Computed values

r2SCAN+rVV10 predicts that Br₁₂GeMg₅ [#12] has a hole mass (at 5° from a) of 2.0 m_e, a hole mass (along b) of 2.1 m_e and a hole mass (at 5° from the normal to the ab plane) of 12 m_e.
r2SCAN+rVV10 gives La₂S₃ [#12] a hole mass (at 4° from c) of 1.1 m_e, a hole mass (at 4° from the normal to the bc plane) of 4.6 m_e and a hole mass (along b) of 5.8 m_e.
r2SCAN+rVV10 predicts that BeSO₄·4H₂O [#120] has a hole mass (in the ab plane) of 5.5 m_e and a hole mass (along c) of 8.9 m_e.
r2SCAN+rVV10 predicts that Cd₃Mg₂Se₅ [#119] has a hole mass (in the ab plane) of 0.85 m_e and a hole mass (along c) of 1.7 m_e.
r2SCAN+rVV10 predicts that Mo₂Se₃Te [#156] has a hole mass (in the ab plane) of 0.97 m_e and a hole mass (along c) of 7.0 m_e.
r2SCAN+rVV10 predicts that C₁₁H₁₃N₃O₃ [#2] has a hole mass (at 11° from b) of 16 m_e.
r2SCAN+rVV10 predicts that C₆H₁₆Cl₂GeN₈ [#15] has a hole mass (at 6° from a) of 15 m_e and a hole mass (at 6° from the normal to the ab plane) of 24 m_e.
r2SCAN+rVV10 predicts that C₇H₁₅BF₃N₃O₃S [#2] has a hole mass (at 9° from [1−1−1]) of 9.2 m_e, a hole mass (at 10° from [101]) of 26 m_e and a hole mass (at 16° from [110]) of 39 m_e.
r2SCAN gives CuMo₂O₈Y [#1] a hole mass (at 18° from b) of 2.4 m_e, a hole mass (at 9° from the normal to the bc plane) of 3.8 m_e and a hole mass (at 9° from c) of 7.0 m_e.
r2SCAN gives Ba₂O₄Pt [#142] a hole mass (in the ab plane) of 1.3 m_e and a hole mass (along c) of 9.8 m_e.
r2SCAN+rVV10 gives C₁₅H₁₂Cl₂N₂O₂ [#2] a hole mass (at 12° from a) of 7.1 m_e and a hole mass (at 6° from [1−1−1]) of 29 m_e.
r2SCAN predicts that Ir₄RaS₈ [#12] has a hole mass (at 14° from c) of 2.4 m_e, a hole mass (at 14° from the normal to the bc plane) of 2.9 m_e and a hole mass (along b) of 3.5 m_e.
r2SCAN gives Cl₂F₄K₂Sn [#139] a hole mass (in the ab plane) of 20 m_e and a hole mass (along c) of 5.8 m_e.
r2SCAN gives F₁₀NaSr₄ [#12] a hole mass (at 27° from a) of 3.5 m_e, a hole mass (along b) of 14 m_e and a hole mass (at 9° from [101]) of 21 m_e.
r2SCAN gives Bi₂CdHfO₆ [#146] a hole mass (in the ab plane) of 2.0 m_e and a hole mass (along c) of 15 m_e.
r2SCAN+rVV10 predicts that GeRb₄S₆Si [#8] has a hole mass (along b) of 3.9 m_e, a hole mass (at 20° from the normal to the ab plane) of 5.4 m_e and a hole mass (at 2° from [10−1]) of 6.1 m_e.
r2SCAN gives GdCm(PO₄)₂ [#119] a hole mass (in the ab plane) of 23 m_e and a hole mass (along c) of 3.7 m_e.
r2SCAN gives Al₄Ba₃O₉ [#2] a hole mass (at 6° from a) of 5.0 m_e and a hole mass (at 12° from the normal to the ac plane) of 20 m_e.
r2SCAN gives AsIrNaO₆ [#163] a hole mass (in the ab plane) of 3.7 m_e.
r2SCAN gives Cu8GeS6 [Pmn21] a hole mass (along c) of 1.3 m_e, a hole mass (along b) of 1.7 m_e and a hole mass (along a) of 2.9 m_e.
r2SCAN predicts that BaH₄I₂O₁₀·2H₂O [#15] has a hole mass (at 3° from a) of 13 m_e and a hole mass (along b) of 26 m_e.
r2SCAN gives Ag₂Cl₆Li₂Mg [#12] a hole mass (at 12° from c) of 1.3 m_e, a hole mass (along b) of 4.5 m_e and a hole mass (at 12° from the normal to the bc plane) of 5.2 m_e.
r2SCAN+rVV10 predicts that C₂₁H₁₄F₂O₂ [#2] has a hole mass (at 3° from [1−10]) of 1.4 m_e, a hole mass (at 17° from [11−1]) of 24 m_e and a hole mass (at 20° from [111]) of 47 m_e.
r2SCAN+rVV10 predicts that Ca₃Cl₂S₂ [#12] has a hole mass (along b) of 1.3 m_e and a hole mass (along a) of 1.4 m_e.